TM gives La6As2SbBi3 [C2/m] a calculated energy band gap of 0.00 eV.
DFT (r2SCAN) predicts that iron aluminum boride (Fe10Al6B) [P-31m, #162] has a calculated energy band gap of 0.00 eV.
hybrid DFT (HSE06) gives chromium tungsten oxide (CrW3O12) [P1, #1] a calculated energy band gap of 3.00 eV.
DFT (r2SCAN) predicts that Ba6RhCuAu2 [R3] has a calculated energy band gap of 0.00 eV.